Computed values

r²SCAN gives AgIn$_2$LiSe$_4$ (Aem2) a cell volume (32 atoms) of 875.8 Å³.

Stillinger-Weber (force field) predicts that Cd3SSeTe (Imm2) has a cell volume of 343.7 Å³ and a number of atoms in the cell of 12.

GGA-PBEsol gives Cs$_2$F$_6$Sn (Fm$\bar{3}$m) a conventional cell volume (Z = 4) of 765.1 Å³ and a volume per atom of 21.25 Å³.

GGA-PBE gives α-cristobalite O$_2$Si a unit-cell volume of 183.3 Å³, a number of formula units Z of 4 and a volume per atom of 15.28 Å³.

MACE-MPA-0 (machine-learned potential) predicts that ordered CsCuTe$_{0.75}$Se$_{0.25}$ (Cm) has a volume of the unit cell of 1014 Å³, a number of atoms in the cell of 24 and a volume per atom of 42.26 Å³.

MACE-MPA-0 (machine-learned potential) predicts that BaCaPtSr$_2$ (P4/mmm) has a volume of the conventional unit cell of 217.8 Å³ and a number of formula units Z of 1.

HSE06 predicts that YBiO3 (R-3) has a volume of the conventional unit cell (hexagonal axes, 30 atoms) of 567.3 Å³.

r²SCAN+rVV10 predicts that CoLa$_2$Sb$_3$ (P2$_1$/m) has a unit cell volume of 2033 Å³ and a number of formula units Z of 12.

rigid-ion Morse (force field) gives ilmenite-type MgO$_3$Sn a unit cell volume (hexagonal axes, Z = 6) of 343.6 Å³.

LDA gives Ni3SO6 (R3) (remark: not the ground state) a conventional cell volume (hexagonal axes, Z = 3) of 260.7 Å³.

r²SCAN gives ordered CaSe$_{0.25}$Te$_{0.75}$ (Cmmm) a conventional cell volume of 495.8 Å³ and a number of atoms in the cell of 16.

rev-vdW-DF2 predicts that Cd$_2$O$_5$SnZn (P3m1) has a unit cell volume (Z = 1) of 117.4 Å³ and a volume per atom of 13.04 Å³.